First-principles data

With r2SCAN+rVV10, we obtain for SbS2 (C2/m, No. 12) a Fröhlich electron–LO-phonon coupling constant α for the conduction band of 2.32, a binding energy of the large electron polaron of 42.8 meV, a hole Fröhlich coupling constant α of 1.59, a large hole polaron binding energy of 29.3 meV, a m_pol* (large hole polaron) of 0.483 m_0 and a mean longitudinal optical phonon energy ħω_LO of 19 meV.